formula; space group; theory; result
HfPtSSe3; P3m1, trigonal; rVV10; "unit cell volume 141.4 Å³; number of atoms in the cell 6"
aluminum indium oxide AlInO3; R32, rhombohedral; SevenNet-l3i5+D3(BJ) (machine-learned potential); "volume of the unit cell (hexagonal axes) 321.3 Å³; number of formula units Z 6; volume per atom 10.71 Å³"
Ba2SO; Cc; hybrid DFT (HSE06); unit cell volume (32 atoms) 924.9 Å³
Cs6OS2; P-3m1, trigonal; optPBE-vdW; "conventional cell volume 337.4 Å³; number of atoms in the cell 9"
HfGe2SiO8; Pmmn; DFT-PBEsol; cell volume (Z = 2) 237.8 Å³
gallium nitride GaN; -; rev-vdW-DF2; unit cell volume (Z = 2) 46.31 Å³
vanadium tantalum niobium carbide V3TaNb2C6; P-6, hexagonal; DFT-PBEsol; "cell volume V 132.5 Å³; number of formula units Z 1"
Si7Ge; P-43m, cubic; GFN1-xTB (tight binding); "cell volume 178.3 Å³; number of atoms in the cell 8"
CdO; F-43m; DFT (r2SCAN); unit cell volume (Z = 4) 132.2 Å³
LaY2O4I; P4/mmm, tetragonal; mBEEF; "volume of the unit cell (8 atoms) 155.4 Å³; volume per atom 19.42 Å³"
Nb-V-Ir compound NbV4Ir; F-43m, cubic; DFT (r2SCAN); "conventional cell volume 338.5 Å³; number of formula units Z 4; volume per atom 14.10 Å³"
LaIrSn; P-62m; DFT-PBEsol; cell volume V (9 atoms) 201.2 Å³
Ni4GeSi3; Pm, monoclinic; DFT (r2SCAN); "volume of the conventional unit cell 97.99 Å³; number of atoms in the cell 8"
Ag2SnSSe2; Cmc21, orthorhombic; HISS; volume of the unit cell (24 atoms) 639.4 Å³
lanthanum cobalt nickel selenide La2CoNiSe6; R-3, rhombohedral; DFT (r2SCAN); unit cell volume (hexagonal axes, 30 atoms) 646.8 Å³
Cd2NiTeO6; P21/c, monoclinic; r2SCAN+U; conventional cell volume (20 atoms) 228.6 Å³